Simulation summary

According to DFT-r2SCAN, monoclinic CsMgAuSe$_2$ (P2/c) has an ε(0) of 9. According to DFT-PBEsol, rhombohedral NaClF$_2$ (R$\bar{3}$m) has an ε(0) of 7. At the r2SCAN+U, with HSE06's ε∞ level, orthorhombic MgMo$_2$O$_5$ (Cmcm) shows an ε(0) of 12. According to DFT-PBEsol, monoclinic Zn$_2$SnGe$_2$O$_8$ (C2/m) has an ε(0) of 12. At the PBEsol+U level, tetragonal LiMnVF$_6$ (P4$_2$nm) shows an ε(0) of 8. According to DFT-PBEsol, monoclinic CdN$_6$ (C2) (at 15 GPa) has an ε(0) of 17. At the DFT-r2SCAN level, monoclinic BaMgP$_2$O$_7$ (P2$_1$/c) shows an ε(0) of 7. At the r2SCAN+U and HSE06 level, Zn2FeRh3O8 (R-3m) shows an ε(0) of 12.